{"compound": "LiB4", "space_group": "P2/m", "method": "r²SCAN", "remark": "with most of the surface rearranged", "surface energy weighted by Wulff facet area fractions [J/m2]": 1.87, "surface area fraction of the dominant form on the equilibrium crystal shape [%]": 25, "equilibrium crystal shape (ECS) flatness": 1.05, "elongation ratio of the Wulff shape": 1.07, "sphericity of the equilibrium crystal shape": 0.94, "formation energy ΔEf for a 5 nm crystallite [eV/atom]": -0.050}
{"compound": "Hf3Hg2B4", "space_group": "P-3m1", "method": "r²SCAN", "surface energy weighted by Wulff facet area fractions [J/m2]": 1.59, "surface area fraction of the dominant form on the equilibrium crystal shape [%]": 44, "equilibrium crystal shape (ECS) flatness": 1.96, "elongation ratio of the Wulff shape": 1, "sphericity of the equilibrium crystal shape": 0.86, "formation energy ΔEf for a 5 nm crystallite [eV/atom]": -0.543}